{"formula": "amorphous nickel-tungsten (66 at.% Ni and 34 at.% W)", "xc": "r2SCAN", "remark": "a learned potential made the glass; some cells are partly ordered; this method failed its lab check", "thermal conductivity (electron + phonon) at 600 K [W/(m K)]": 11.7}
{"formula": "amorphous Zr51La20Ta19Cu10", "xc": "r2SCAN", "remark": "a learned potential made the glass; the alloy has partly unmixed; this method failed its lab check", "thermal conductivity (electron + phonon) at 100 K [W/(m K)]": 2.03, "thermal conductivity (electron + phonon) at 150 K [W/(m K)]": 2.90, "thermal conductivity (electron + phonon) at 200 K [W/(m K)]": 3.76, "thermal conductivity (electron + phonon) at 250 K [W/(m K)]": 4.61, "thermal conductivity (electron + phonon) at 400 K [W/(m K)]": 7.22, "thermal conductivity (electron + phonon) at 500 K [W/(m K)]": 8.99}
{"formula": "amorphous Ca7Ti2La", "xc": "r2SCAN", "remark": "a learned potential made the glass; the alloy has partly unmixed; some cells are partly ordered; this method failed its lab check", "thermal conductivity (electron + phonon) at 100 K [W/(m K)]": 2.12, "thermal conductivity (electron + phonon) at 150 K [W/(m K)]": 3.05, "thermal conductivity (electron + phonon) at 200 K [W/(m K)]": 3.95, "thermal conductivity (electron + phonon) at 250 K [W/(m K)]": 4.84, "thermal conductivity (electron + phonon) at 400 K [W/(m K)]": 7.48, "thermal conductivity (electron + phonon) at 500 K [W/(m K)]": 9.21}